Calculated properties

With HSE, we obtain for NaSr₅Si₂Bi (Imm2) a computed Eg (direct) of 1.05 eV and a computed band gap with SOC of 1.01 eV. Experiment gives CuI (F-43m) a band gap of 3.1 eV (approximate value). Calculations on tetragonal cuprous iodide with HSE yield a computed Eg (direct) of 2.91 eV. Calculations on Be2OF2 (I-4m2) with HSE yield a computed Eg (direct) of 10.04 eV. Calculations on NbO₂(ClO₂) (P2₁) with HSE yield a computed Eg (direct) of 3.73 eV. Calculations on Na2TiTeO6 (P21/c) with r2SCANh yield a computed Eg (direct) of 3.52 eV and a mass density of 4.89 g cm⁻³. Calculations on barium carbodiimide (BaCN₂) (P6₃/mmc) with GGA-PBEsol yield a computed Eg (direct) of 3.46 eV. With HSE, we obtain for K₃Cu₃P₂ (R3̄m) a computed Eg (direct) of 2.09 eV. Calculations on Cs₄SnSiP₄ (I222) with r²SCAN yield a computed Eg (direct) of 1.81 eV. Calculations on Sr2HgPb (Fm-3m) with HSE yield a computed Eg (direct) of 0.34 eV. With r2SCAN+U+rVV10, we obtain for CoRuCl₆ (R3) a computed Eg (direct) of 0.25 eV. Calculations on BaSbTe2F (Pmn21) with r2SCAN+rVV10 yield a computed Eg (direct) of 0.46 eV. Calculations on Mn2VO4 (Cm) with r2SCAN+U yield a computed Eg (direct) of 0.36 eV. With HSE, we obtain for MgGe(BO3)2 (R-3) a computed Eg (direct) of 6.80 eV and a mass density of 4.10 g cm⁻³. Calculations on TlPb₃F₉ (R3̄) with r2SCAN+rVV10 yield a computed Eg (direct) of 3.20 eV. With HSE, we obtain for orthorhombic cadmium orthostannate a computed Eg (direct) of 2.12 eV, a mass density of 7.64 g cm⁻³ and a ΔE vs. competing phases of 21 meV/atom. With HSEsol, we obtain for Na₂Be₂AsP (P6̄m2) a computed Eg (direct) of 2.13 eV, a mass density of 2.67 g cm⁻³ and a ΔE vs. competing phases of 8 meV/atom. Calculations on Ba2Fe2O5 (I4/mmm) with r2SCAN+rVV10 yield a computed Eg (direct) of 1.31 eV. Calculations on SnP₂Se₆ (R3) with HSE yield a computed Eg (direct) of 1.35 eV. With r2SCAN+U, we obtain for MnReI₂Cl₄ (C2) a computed Eg (direct) of 1.65 eV. Calculations on CsNa₂BO₃ (Pmmn) with HSE yield a computed Eg (direct) of 5.40 eV. Calculations on AgMg2InTe4 (P-42m) with HSEsol yield a computed Eg (direct) of 1.54 eV, a mass density of 4.93 g cm⁻³ and a ΔE vs. competing phases of 13 meV/atom. Calculations on YBi₂HO₄ (P4/mmm) with HSE yield a computed Eg (direct) of 2.85 eV. With HSE, we obtain for Al₃BP₄ (P6₃mc) a computed Eg (direct) of 1.71 eV. Calculations on Ni₃Sc₂O₆ (C2/m) with r2SCAN+U yield a computed Eg (direct) of 3.83 eV.